compound; symmetry; method; remark; result
MgPtF6; R-3; DFT-r2SCAN; -; cell volume V (hexagonal axes, Z = 3) 294.2 Å³
hexagonal HfMoP; #189; DFT-PBE; -; volume of the unit cell (9 atoms) 142.1 Å³
tetragonal PbTe2; #140; DFT-PBEsol; -; "volume of the unit cell 384.5 Å³; number of atoms in the cell 12"
triclinic Cu3Fe4V6O24; #1; r²SCAN+U; -; "unit cell volume 458.8 Å³; number of formula units Z 1; volume per atom 12.40 Å³"
monoclinic PmTm3S6; #11; DFT-r2SCAN; -; unit cell volume (20 atoms) 455.4 Å³
rhombohedral Ba3Ge2O4Te3; #160; DFT-r2SCAN; -; "volume of the conventional unit cell (hexagonal axes, 36 atoms) 954.0 Å³; volume per atom 26.50 Å³"
epsilon-Au3In; -; DFT-PBEsol; -; unit cell volume (8 atoms) 143.1 Å³
Ag2ZnTiSe4; C2; PET-MAD-S 1.6 (machine-learned potential); -; "cell volume V 400.8 Å³; number of formula units Z 2; volume per atom 25.05 Å³"
monoclinic ZrNbSe4; #10; r²SCAN+rVV10; -; "unit cell volume 142.1 Å³; number of formula units Z 1"
Zr2VZn3; R-3m; PET-OMat-S (machine-learned potential); -; "unit cell volume (hexagonal axes, Z = 3) 306.0 Å³; volume per atom 17.00 Å³"
monoclinic Ge2BiSbTeSe4; #8; DFT-PBE; -; "unit cell volume 530.2 Å³; number of atoms in the cell 18"
hexagonal AgLiSO4; #173; PBEsol+D3; -; "unit cell volume 174.3 Å³; number of formula units Z 2"
monoclinic Cu2GeSe3; #9; DFT-r2SCAN; -; "unit cell volume 517.2 Å³; number of formula units Z 4; volume per atom 21.55 Å³"
TiW3; Immm; DFT-PBEsol; -; volume of the conventional unit cell (Z = 2) 124.4 Å³
hexagonal MgBe3O4; #186; PET-OMAD-S (machine-learned potential); -; "volume of the unit cell (Z = 2) 128.5 Å³; volume per atom 8.028 Å³"
La2NiGeO6; P4/mmm; DFT-PBEsol; -; "unit-cell volume 113.1 Å³; number of formula units Z 1"
tetragonal Ta2W3Ge2Si8; #139; r²SCAN+rVV10; -; "unit cell volume (Z = 2) 421.8 Å³; volume per atom 14.06 Å³"
Sr2PtCuAl4; Amm2; DFT-r2SCAN; -; "unit cell volume 351.4 Å³; number of atoms in the cell 16"
monoclinic Ba3Ca2SnS6; #5; DFT-r2SCAN; -; volume of the conventional unit cell (Z = 2) 688.4 Å³
tetragonal Na2Ti2As2O; #139; revPBE; -; "volume of the unit cell (14 atoms) 262.8 Å³; volume per atom 18.77 Å³"
Ta3WAs4; Pm; DFT-PBEsol; -; unit cell volume (Z = 1) 136.4 Å³
Sc5Pd4Si6; Immm; DFT-r2SCAN; -; "volume of the conventional unit cell 498.0 Å³; number of formula units Z 2"
cubic AsTe; #225; MACE-MPA-0 (machine-learned potential); -; cell volume (Z = 4) 206.8 Å³
NaCl-type SnSe; -; MS0; -; conventional cell volume (8 atoms) 214.6 Å³
CaMg2Bi2; P-3m1; vdW-DF3-opt2; -; "unit-cell volume (Z = 1) 148.7 Å³; volume per atom 29.74 Å³"
hexagonal NbTe2; #194; r²SCAN+rVV10; -; "unit cell volume 167.9 Å³; number of formula units Z 2; volume per atom 27.98 Å³"
monoclinic KOsBeH7; #4; DFT-r2SCAN; -; "conventional cell volume 448.4 Å³; number of atoms in the cell 40"
orthorhombic In7AsP6; #36; r²SCAN+rVV10; -; "unit cell volume (Z = 4) 1447 Å³; volume per atom 25.84 Å³"
tetragonal LuNbO4; #115; MACE-MPA-0 (machine-learned potential); -; cell volume (6 atoms) 67.71 Å³
tetragonal MnFeGa; #107; DFT-r2SCAN; doubtful: it relaxed to a cell whose proportions differ from the given one's by over 8%; volume of the unit cell (Z = 2) 82.35 Å³
rhombohedral Y2RuTe; #166; SevenNet-0 (machine-learned potential); -; cell volume V (hexagonal axes, Z = 3) 318.5 Å³
trigonal Ba3CaFeRuO9; #156; DFT-HSE06; -; "cell volume V (Z = 1) 202.7 Å³; volume per atom 13.52 Å³"